Calculated properties

When gallium aluminum phosphide (Ga5AlP6) (P3m1) is calculated with r2SCAN+rVV10, the conventional cell volume is 241.8 Å³ and the number of formula units Z is 1.
When cesium strontium tin selenide (Cs4SrSn3Se9) (R3) is calculated with r2SCAN, the conventional cell volume (hexagonal axes, Z = 3) is 1852 Å³ and the volume per atom is 36.32 Å³.
We ran PBEsol+D3 on lanthanum aluminum selenide (LaAlSe2) (Pmn21) and found that its conventional cell volume (Z = 2) is 187.0 Å³.
When SnPbPCl (P2/m) is calculated with PBEsol, the conventional cell volume is 208.2 Å³ and the number of formula units Z is 2.
We ran r2SCAN on calcium magnesium cadmium nitride (CaMgCdN2) (P3m1) and found that its conventional cell volume (Z = 1) is 71.70 Å³.
We ran r2SCAN on titanium beryllium silicide (Ti3Be7Si2) (C2) and found that its conventional cell volume is 257.8 Å³ and its number of formula units Z is 2.
We ran r2SCAN+D3(BJ) on HfBr2Cl (Amm2) and found that its conventional cell volume is 466.8 Å³ and its number of formula units Z is 4.
When AgAuN4Te2 (P-1) is calculated with r2SCAN+rVV10, the conventional cell volume (8 atoms) is 204.1 Å³ and the volume per atom is 25.51 Å³.
When MoSi5C6 (P3m1) is calculated with r2SCAN+D3(BJ), the conventional cell volume (12 atoms) is 127.8 Å³ and the volume per atom is 10.65 Å³.
When scandium antimonide (Sc3Sb) (Pm-3n) is calculated with HSE06, the conventional cell volume (8 atoms) is 184.3 Å³ and the volume per atom is 23.04 Å³.
When barium copper oxide (Ba2CuO3) (Cmcm) is calculated with r2SCAN+U, the conventional cell volume (48 atoms) is 818.4 Å³.
We ran r2SCAN+rVV10 on Ca3Te2Se (Immm) and found that its conventional cell volume (12 atoms) is 358.7 Å³.